Computed values

hexagonal SnAs in P6_3/mmc by PET-OMAD-S (machine-learned potential) -> cell volume V 94.98 Å³, number of atoms in the cell 4
hexagonal Ba4Sn9Bi3 in P6_3/mmc by r²SCAN -> cell volume V (Z = 2) 1058 Å³
Mo4Si in Cmmm by r²SCAN -> cell volume V 2242 Å³, number of formula units Z 30
MgZn4S5 in R-3m by GGA-PBEsol -> cell volume V (hexagonal axes) 483.5 Å³, number of formula units Z 3
rhombohedral Ni3AlO6 in R3 by r²SCANh -> cell volume V (hexagonal axes, 30 atoms) 264.9 Å³
hexagonal PmSe in P6_3/mmc by r²SCAN+rVV10 -> cell volume V (Z = 2) 104.8 Å³
cubic AlTe in Fm-3m by PET-OMat-S (machine-learned potential) -> cell volume V 201.1 Å³, number of formula units Z 4
monoclinic Li5NbO5 in C2/m by r²SCAN+D3(BJ)-ATM -> cell volume V (22 atoms) 210.1 Å³